{"compound": "cubic antiperovskite Ba3SnO", "system": "Ti at infinite dilution", "method": "r2SCAN+rVV10", "remark": "it replaces Ba", "enthalpy of solution at saturation [eV]": 1.76, "solute relaxation volume [Å³ per solute atom]": -18.4, "solute magnetic moment [Bohr magnetons]": 0.7}
{"compound": "Hf5Te4", "space_group": "I4/m", "system": "dilute Mn solute", "method": "r²SCAN", "remark": "it replaces Hf", "enthalpy of solution at saturation [eV]": 0.72, "solute relaxation volume [Å³ per solute atom]": -5.3, "solute magnetic moment [Bohr magnetons]": 3.7}
{"compound": "Mg2 Pt1", "space_group": "No. 140", "system": "Cu at infinite dilution", "method": "r²SCAN", "remark": "it replaces Pt", "enthalpy of solution at saturation [eV]": 0.34, "solute relaxation volume [Å³ per solute atom]": -3.9}
{"compound": "L10 CoPt", "space_group": "No. 123", "system": "Sr at infinite dilution", "method": "r²SCAN", "remark": "it replaces Co", "enthalpy of solution at saturation [eV]": 4.02, "solute relaxation volume [Å³ per solute atom]": 18.3}
{"compound": "N3 Sc1 Ti2", "space_group": "No. 71", "system": "Mn at infinite dilution", "method": "r²SCAN", "remark": "it replaces Sc", "enthalpy of solution at saturation [eV]": 0.30, "solute relaxation volume [Å³ per solute atom]": -1.7, "solute magnetic moment [Bohr magnetons]": 3.8}
{"compound": "LaRh2Ge2", "space_group": "I4/mmm", "system": "dilute B solute on Ge's site", "method": "r²SCAN", "enthalpy of solution at saturation [eV]": 0.42, "solute relaxation volume [Å³ per solute atom]": -6.5}
{"compound": "Pd1 Sn3 Sr1", "space_group": "No. 107", "system": "S at infinite dilution", "method": "r²SCAN", "remark": "it replaces Sn", "enthalpy of solution at saturation [eV]": 2.37, "solute relaxation volume [Å³ per solute atom]": -2.2}
{"compound": "Ga2 Rh2 Sr1", "space_group": "No. 70", "system": "As at infinite dilution", "method": "r²SCAN", "remark": "it replaces Ga", "enthalpy of solution at saturation [eV]": 0.49, "solute relaxation volume [Å³ per solute atom]": 0.2}
{"compound": "L12 ScAl3", "space_group": "No. 221", "system": "Bi at infinite dilution", "method": "r²SCAN", "remark": "it replaces Al", "enthalpy of solution at saturation [eV]": 1.70, "solute relaxation volume [Å³ per solute atom]": 13.5}
{"compound": "B2 NiAl", "space_group": "Pm-3m", "system": "dilute Zr solute", "method": "r²SCAN", "remark": "it replaces Al", "enthalpy of solution at saturation [eV]": 0.97, "solute relaxation volume [Å³ per solute atom]": 10.7}
{"compound": "Ge1 Sn3", "space_group": "No. 115", "system": "P at infinite dilution", "method": "r²SCAN", "remark": "it replaces Sn", "enthalpy of solution at saturation [eV]": 0.44, "solute relaxation volume [Å³ per solute atom]": -11.2}
{"compound": "Co1 Ni1 Si4", "space_group": "No. 123", "system": "Mn at infinite dilution", "method": "r²SCAN", "remark": "it replaces Co", "enthalpy of solution at saturation [eV]": 0.62, "solute relaxation volume [Å³ per solute atom]": 4.4, "solute magnetic moment [Bohr magnetons]": 1.5}